DFT results

crystal & space group & theory & result \\
\hline
C$_{12}$H$_{28}$N$_4$O$_2$P$_2$ & P$\bar{1}$, #2 & r2SCAN+rVV10 & electrons per atom (filled shells, O 2p) 5.0; band centre from the valence band top (filled shells, O 2p) -2.50 eV; electrons per atom (filled shells, N 2p) 3.5; band centre from the valence band top (filled shells, N 2p) -3.93 eV \\
Co$_4$Mn$_3$Sb & I4/mmm, #139 & DFT-r2SCAN & electrons per atom (filled shells, Sb 5p) 3.7; band centre from the Fermi level (filled shells, Sb 5p) -5.06 eV \\
PtPd$_8$Sb$_2$ & C2/m, #12 & DFT-r2SCAN & electrons per atom (filled shells, Pd 4d) 9.3; band centre from the Fermi level (filled shells, Pd 4d) -2.83 eV; electrons per atom (filled shells, Pt 5d) 9.1; band centre from the Fermi level (filled shells, Pt 5d) -2.56 eV; electrons per atom (filled shells, Sb 5s) 1.6; band centre from the Fermi level (filled shells, Sb 5s) -10.26 eV \\
Sn$_2$In$_{12}$Mg$_5$ & C2/m, #12 & DFT-r2SCAN & electrons per atom (filled shells, In 5s) 1.3; band centre from the Fermi level (filled shells, In 5s) -4.97 eV; electrons per atom (filled shells, In 5p) 2.2; band centre from the Fermi level (filled shells, In 5p) -3.36 eV; electrons per atom (filled shells, Sn 5s) 1.6; band centre from the Fermi level (filled shells, Sn 5s) -6.70 eV \\
RhNi$_2$Sr & R$\bar{3}$m, #166 & DFT-r2SCAN & electrons per atom (filled shells, Ni 3d) 8.9; band centre from the Fermi level (filled shells, Ni 3d) -1.76 eV; electrons per atom (filled shells, Rh 4d) 8.6; band centre from the Fermi level (filled shells, Rh 4d) -2.61 eV \\
Cu$_2$PbNaCl$_6$ & P1, #1 & r2SCAN+U+rVV10 & electrons per atom (filled shells, Pb 6s) 2.0; band centre from the Fermi level (filled shells, Pb 6s) -7.34 eV; electrons per atom (filled shells, Pb 6p) 1.2; electrons per atom (filled shells, Cu 3d) 9.6; band centre from the Fermi level (filled shells, Cu 3d) -2.97 eV; electrons per atom (filled shells, Cl 3p) 5.6 \\
Ga$_2$Cu$_4$Li$_3$ & P$\bar{3}$m1, #164 & DFT-r2SCAN & electrons per atom (filled shells, Cu 3d) 9.8; band centre from the Fermi level (filled shells, Cu 3d) -3.16 eV; electrons per atom (filled shells, Ga 4s) 1.4; band centre from the Fermi level (filled shells, Ga 4s) -6.72 eV; electrons per atom (filled shells, Ga 4p) 3.0; band centre from the Fermi level (filled shells, Ga 4p) -2.95 eV \\
Nb$_2$CoSrN$_4$ & Cmcm, #63 & DFT-r2SCAN & electrons per atom (filled shells, Co 3d) 7.5; band centre from the Fermi level (filled shells, Co 3d) -3.05 eV; electrons per atom (filled shells, Nb 4d) 3.2; band centre from the Fermi level (filled shells, Nb 4d) -4.49 eV; electrons per atom (filled shells, N 2p) 4.2; band centre from the Fermi level (filled shells, N 2p) -4.75 eV \\
Hf2CrAl3 & R-3m & DFT-r2SCAN & electrons per atom (filled shells, Hf 5d) 3.1; band centre from the Fermi level (filled shells, Hf 5d) -2.12 eV; electrons per atom (filled shells, Cr 3d) 5.1; band centre from the Fermi level (filled shells, Cr 3d) -2.42 eV; electrons per atom (filled shells, Al 3p) 2.4; band centre from the Fermi level (filled shells, Al 3p) -3.67 eV \\
Ga$_2$CuPtTi$_2$ & P$\bar{6}$m2, #187 & DFT-r2SCAN & electrons per atom (filled shells, Ti 3d) 2.9; band centre from the Fermi level (filled shells, Ti 3d) -1.93 eV; electrons per atom (filled shells, Pt 5d) 8.9; band centre from the Fermi level (filled shells, Pt 5d) -4.23 eV; electrons per atom (filled shells, Cu 3d) 9.7; band centre from the Fermi level (filled shells, Cu 3d) -3.52 eV \\
Fe$_{14}$La$_2$B & P4$_2$/mnm, #136 & DFT-r2SCAN & electrons per atom (filled shells, B 2p) 2.8; band centre from the Fermi level (filled shells, B 2p) -3.58 eV \\
BaCr$_3$B$_4$O$_{12}$ & R32, #155 & r2SCAN+U & electrons per atom (filled shells, Ba 5p) 5.9; band centre from the Fermi level (filled shells, Ba 5p) -10.21 eV; electrons per atom (filled shells, Cr 3d) 4.0; band centre from the Fermi level (filled shells, Cr 3d) -2.50 eV; electrons per atom (filled shells, B 2p) 1.0; band centre from the Fermi level (filled shells, B 2p) -5.17 eV \\